Computed values

- Sr3As12P2 [P21/c]: r2SCAN+rVV10 volume of the conventional unit cell 873.1 Å³, number of formula units Z 2
- Y2Ni2Ga [Immm]: MACE-MPA-0 (machine-learned potential) unit cell volume 187.6 Å³, number of formula units Z 2
- Pd2CuAl4 [P4/mmm]: r2SCAN+rVV10 unit-cell volume (7 atoms) 105.0 Å³
- Ca2CuZn4Ge3 [P-4m2]: HSE06 volume of the unit cell (10 atoms) 188.0 Å³
- Mn5PdCo6 [Cmmm]: PBEsol volume of the conventional unit cell 271.0 Å³, number of atoms in the cell 24, volume per atom 11.29 Å³
- rhombohedral Al4C3 [R-3m]: HSE06 conventional cell volume (hexagonal axes) 239.8 Å³, number of atoms in the cell 21
- BaPbZn2O2S2 [P3m1]: vdW-DF3-opt2 volume of the conventional unit cell (Z = 1) 162.6 Å³
- iron(II) orthogermanate [Fd-3m]: RPBE unit-cell volume (Z = 8) 622.2 Å³, volume per atom 11.11 Å³
- Tl2Mn3O7 [P-1]: PBE+U volume of the conventional unit cell 363.1 Å³, number of atoms in the cell 24
- L21 Ni2VGa: r2SCAN+rVV10 unit-cell volume 187.5 Å³, number of formula units Z 4
- CoTi3V4S14 [P3]: r²SCAN unit cell volume 395.6 Å³, number of formula units Z 1
- Sr2OTe [Cmcm]: r²SCAN cell volume V 458.4 Å³, number of atoms in the cell 16
- clinopyroxene CaCoGe2O6: r2SCAN+U unit cell volume 478.8 Å³, number of formula units Z 4
- Hf2STe3 [C2/m]: r2SCAN+D3(BJ) unit-cell volume 724.0 Å³, number of formula units Z 4
- Ag2CdSnSe4 [Pc]: r²SCAN cell volume 449.3 Å³, number of atoms in the cell 16
- TiMo3Co8 [P3m1]: PBEsol unit cell volume 139.0 Å³, number of formula units Z 1, volume per atom 11.58 Å³